First-principles data

When Sc3Rh4Ga2 [P-3m1] is calculated with DFT (r2SCAN), the Sc 3d PDOS per atom integrated over occupied states is 1.8, the barycentre of the filled part of the Sc 3d band referenced to the Fermi energy is -2.37 eV, the Rh 4d PDOS per atom integrated over occupied states is 8.4, the barycentre of the filled part of the Rh 4d band referenced to the Fermi energy is -2.68 eV, the Ga 4s PDOS per atom integrated over occupied states is 1.2 and the barycentre of the filled part of the Ga 4s band referenced to the Fermi energy is -7.06 eV.

When CaMg2As2(0001) on top of YOF(0001) is calculated with r2SCAN+rVV10, the ideal work of separation (W_sep) is 0.46 J m⁻², the minimum interfacial distance is 2.10 Å and the potential step due to the interface dipole is 1.13 eV.

We ran DFT-PBEsol on Zr6Cr3Ir2Au [Cmmm] and found that its magnetic moment is 0.2 μB/atom.

When aluminate sodalite Ca4Al6O12Te (temperature: 300, mass of: Te, mass: 32.1) is calculated with Boltzmann equation in r2SCAN, with Te's mass set to 32.1, the mean relative phonon linewidth at room temperature (BTE, r2SCAN, one element's mass changed) is 2.84 %.

We ran GFN1-xTB (tight binding) on NbW2S5Te [Cm] (under biaxial strain of -1.5% in the (010) plane) and found that its DOS within ~0.2 eV of E_F is 0.726 states/eV per atom, its strain-induced change in total energy is 3.191 meV per atom and its mean in-plane stress σ_∥ (positive = tensile) is -2.074 GPa.

We ran r2SCAN + spin-orbit coupling on InSbSe2 [R-3m] (remark: The undoped crystal's own electrons and holes change the coefficient by 10 μV/K or more up to 10²⁰ per cm³ at 300 K, up to 10²⁰ at 600 K and up to 10²⁰ at 900 K, and the second set's often at heavier doping and lower temperature too. Those values hang on the overlap, and on giving electrons and holes the same relaxation time. r2SCAN can close a real gap. HSE06 gives these bands no gap) and found that its Seebeck coefficient S (undoped, DOS scattering, 300 K) is 22 μV/K, its Seebeck coefficient S (undoped, DOS scattering, 600 K) is 18 μV/K and its Seebeck coefficient S (undoped, DOS scattering, 900 K) is 17 μV/K.

We ran DFT (LDA) on MgCdS2 [P3m1] (under biaxial strain of +1% in the (10-10) plane) and found that its V/N is 23 Å^3/atom.

When Ti2FeRh5B2 [P4/mbm] is calculated with DFT (r2SCAN), the V_zz at the Ti nucleus is 2.64 ×10²¹ V/m², the EFG asymmetry (Ti) is 0.72, the magnitude of C_Q(Ti) is 15.8 MHz, the highest Ti NQR frequency is 3.19 MHz, the V_zz at the Fe nucleus is 4.53 ×10²¹ V/m² and the EFG asymmetry (Fe) is 0.00.

When the (100) TlCu3Se2 surface [C2/m] (slab thickness = 13.8 Å) is calculated with HISS+SOC, the calculated minimum vertical band gap is 1.267 eV.

We ran DFT (r2SCAN) on Rh13Pt3 [Amm2] and found that its orbital-resolved DOS at E_F for Rh 4d (eV⁻¹ per Rh atom) is 1.34 and its orbital-resolved DOS at E_F for Pt 5d (eV⁻¹ per Pt atom) is 0.92.

When CsInBiH [P3m1] is calculated with r2SCAN+rVV10 (remark: doubtful: the gap is so narrow that the bands may be inverted), the hole effective mass (harmonic mean over directions) is 0.060 m0.

When CoIrS4 [P21/c] is calculated with DFT (r2SCAN), the magnetic moment is 0.3 μB/atom.

We ran DFT (r2SCAN) on L10 CuAu [P4/mmm] and found that its ε_2 at 0.5 eV excluding the intraband (Drude) term is 13, its ε_2 at 0.75 eV excluding the intraband (Drude) term is 11, its ε_2 at 1 eV excluding the intraband (Drude) term is 5.2, its ε_2 at 1.25 eV excluding the intraband (Drude) term is 2.5, its ε_2 at 1.5 eV excluding the intraband (Drude) term is 1.9 and its ε_2 at 2 eV excluding the intraband (Drude) term is 7.0.

When Ti10Al3Sb3 [P-62m] is calculated with DFT (r2SCAN), the V/N is 18 Å^3/atom.

We ran r2SCAN+rVV10 on bilayer Ta2PdS6 (remark: this method failed a lab check: work of separation) and found that its work of adhesion (W_ad) is 0.339 J m⁻².

We ran hybrid DFT (HSE06) on CaCu2O3 [Pmmn] and found that its formation energy per atom is -1.3 eV/atom.